DFT results

Compound; Symmetry; Case; Method; Remark; Result
Al0.1875Ga0.8125As0.75P0.25/Al0.25Ga0.75As heterojunction, pseudomorphic on GaAs(001); -; -; HSE06 + spin-orbit coupling; -; "electron barrier from the first layer into the second layer -0.0736 eV; hole barrier from the first layer into the second layer -0.0344 eV; theoretical band gap E_g of the first layer 1.73 eV; theoretical band gap E_g of the second layer 1.62 eV"
Au8Zn2Al3; Cmmm, no. 65; -; DFT (r2SCAN); -; "lightness (L*) 91; a* 0.00; CIE 1976 b* coordinate 5; metric chroma C*_ab 5"
MgAuGa; P-62m, no. 189; -; DFT (r2SCAN); -; "modulus of the gallium nuclear quadrupole coupling e²Qq/h 23.4 MHz; highest nuclear quadrupole resonance frequency of gallium 11.9 MHz"
C14H32N6; P-1, no. 2; -; r2SCAN+rVV10; -; bulk elastic modulus 14 GPa
C28H18N4O2; P-1, no. 2; -; r2SCAN+rVV10; -; "energy above hull (E_hull) 307 meV atom⁻¹; cohesion energy 5.38 eV/atom; mass per unit volume 1.38 g/cm^3"
ZnSb2; Pbca, no. 61; (110) face; DFT (r2SCAN); perhaps lowered by a distortion; specific surface energy 0.41 J/m2
RaCuSF; P4/nmm, no. 129; -; DFT (r2SCAN); -; "3d orbital population per Cu atom (occupied states) 9.8; occupied Cu 3d band center relative to the valence band maximum -1.79 eV; 3p orbital population per S atom (occupied states) 5.2; occupied S 3p band center relative to the valence band maximum -3.54 eV; 2p orbital population per F atom (occupied states) 5.8; occupied F 2p band center relative to the valence band maximum -5.45 eV"
Rb2Mn3S4; Ibam, no. 72; -; r2SCAN+rVV10; -; net magnetic moment μ 0.00 μB per atom